Simulation summary

ScMnSi in P-62m, (11-20) surface, ending in 2 Mn over 3 Si
functional: r²SCAN
work function φ: 3.83 eV

CoAg$_{2}$Al$_{2}$ (11$\bar{2}$0) surface in R3m, #160, 8.4 Å thick film
functional: r²SCAN
work function φ: 4.34 eV

Sc$_{4}$Ir$_{2}$Si, (0001)-oriented film, ~15 Å thick, indexed on the ordered crystal's axes, outermost Sc replaced by Ti
functional: LDA
remark: doubtful
work function φ: 2.82 eV

Mg$_{3}$Ir$_{2}$P$_{2}$ (112) surface in Cmcm, #63
functional: r²SCAN
work function φ: 3.95 eV

iron mononitride (FeN) in F$\bar{4}$3m, #216, (111) slab, top layer N, then Fe
functional: r²SCAN
work function φ: 6.05 eV

LaSc$_{2}$Ni (110) surface in P4/mmm, #123, 9.2 Å thick film
functional: HSE
work function φ: 3.08 eV

LaPtSi$_{2}$ (110) surface in Cmcm, #63
functional: r²SCAN
work function φ: 2.93 eV

V$_{3}$B$_{2}$ (201) surface in P4/mbm, #127
functional: r²SCAN
work function φ: 4.52 eV